Within AM05, Ag$_2$InGaSeTe$_3$ in P1 is found to have a mixing energy relative to Ag$_2$Ga$_2$SeTe$_3$ and Ag$_2$In$_2$SeTe$_3$ in the C2 structure of 1.006 meV/atom.